Simulation summary

With r²SCAN, we obtain for Ba$_2$Pd$_6$CuSb in C2/m an interband ε2 (3 eV) of 10 and an interband ε2 (5 eV) of 4.2.
With HSE06 + spin-orbit coupling, we obtain for holes in CuCdGaS3 in Cm a highest power factor over relaxation time (300 K) of 12 ×10¹⁰ W/(m K² s), a highest power factor over relaxation time (600 K) of 23 ×10¹⁰ W/(m K² s) and a highest power factor over relaxation time (900 K) of 33 ×10¹⁰ W/(m K² s).
With r2SCAN+rVV10 with HSE06 band edges, we obtain for the monoclinic Lu$_2$Si$_2$O$_7$(110)/cubic Ar(111) heterojunction a valence offset (film less substrate) of 2.73 eV and a conduction offset (film less substrate) of -0.961 eV.
Calculations on CoCuCrS4 in P222 with r²SCAN (remark: doubtful: it includes the strain energy of another functional's geometry) yield a formation energy of -0.5 eV/atom.